lanthanum oxide chloride (LaOCl) (R-3m, No. 166) was studied in DFT-r2SCAN, where its net magnetization equals 0.00 μ_B/atom.
LiMg2Sn (I4/mmm) was studied in DFT-r2SCAN, where its net magnetization equals 0.00 μ_B/atom.
Within r2SCAN+rVV10, ThI3Br (P41, No. 76) is found to have a net magnetization of 0.00 μ_B/atom.
Within DFT-r2SCAN, LiCoBeAl (P4mm) is found to have a net magnetization of 0.00 μ_B/atom.
Within DFT-PBE, VMnLiO4 (Cmcm, No. 63) is found to have a net magnetization of 0.00 μ_B/atom.
Within r2SCAN+rVV10, TlSbO3 (P-31m, No. 162) is found to have a net magnetization of 0.00 μ_B/atom.
Within optB86b-vdW, BeN2H4 (I-42d, No. 122) is found to have a net magnetization of 0.00 μ_B/atom.
Within r2SCAN+rVV10, CuLi2N (P-3m1, No. 164) is found to have a net magnetization of 0.00 μ_B/atom.
Within DFT-r2SCAN, Mg2CaSb2 (P-3m1, No. 164) is found to have a net magnetization of 0.00 μ_B/atom.
Rh3Ru3K2P5 (I-4m2, No. 119) was studied in r2SCAN+rVV10, where its net magnetization equals 0.00 μ_B/atom.
Ge2P2Se6 (R-3, No. 148) was studied in r2SCAN+rVV10, where its net magnetization equals 0.00 μ_B/atom.
Rh2LuGe2 (I4/mmm, No. 139) was studied in DFT-r2SCAN, where its net magnetization equals 0.00 μ_B/atom.
Li11Co2N7 (P1) was studied in DFT-r2SCAN, where its net magnetization equals 0.00 μ_B/atom.
CuIrMo (P2/m, No. 10) was studied in DFT-r2SCAN, where its net magnetization equals 0.00 μ_B/atom.
Within DFT-PBE, V7B6S6 (R-3) is found to have a net magnetization of 0.10 μ_B/atom.
LaAcBr4F2 (P-6m2) was studied in r2SCAN+rVV10, where its net magnetization equals 0.00 μ_B/atom.
Within DFT-r2SCAN, DyRh3PtPb (R3m) (remark: 4f moments left out) is found to have a net magnetization of 0.00 μ_B/atom.
Be2BPO6 (P21, No. 4) was studied in DFT-r2SCAN, where its net magnetization equals 0.00 μ_B/atom.
KSb2 (C2/m, No. 12) was studied in DFT-r2SCAN, where its net magnetization equals 0.00 μ_B/atom.
Within DFT-HSE06, Cu4AgLuS4 (Pc, No. 7) is found to have a net magnetization of 0.00 μ_B/atom.
CeRuN2 (P4/mmm) was studied in DFT-r2SCAN, where its net magnetization equals 0.00 μ_B/atom.
W2NbTiO8 (Cm, No. 8) was studied in DFT-PBEsol, where its net magnetization equals 0.00 μ_B/atom.
Ca3BN3 (Cmcm) was studied in DFT-r2SCAN, where its net magnetization equals 0.00 μ_B/atom.
fcc elemental tin was studied in r2SCAN+rVV10, where its net magnetization equals 0.00 μ_B/atom.
SiB3O6 (P-6, No. 174) was studied in DFT-r2SCAN, where its net magnetization equals 0.00 μ_B/atom.
Within r2SCAN+rVV10, Fe2O4H (Pmc21, No. 26) is found to have a net magnetization of 0.14 μ_B/atom.
Within DFT-r2SCAN, Sr2Mn2O5 (Pbam) is found to have a net magnetization of 0.00 μ_B/atom.
Ca2IrH6 (Fm-3m) was studied in DFT-PBEsol, where its net magnetization equals 0.00 μ_B/atom.
Within DFT-r2SCAN, Hg3Tl2S4 (C2/c, No. 15) is found to have a net magnetization of 0.00 μ_B/atom.
Within DFT-r2SCAN, GdAgAu (Pnma) is found to have a net magnetization of 0.00 μ_B/atom.
Within DFT-PBE, MnFe3B4 (Pm) is found to have a net magnetization of 0.69 μ_B/atom.
InBaKAs2 (Ima2, No. 46) was studied in DFT-HSE06, where its net magnetization equals 0.00 μ_B/atom.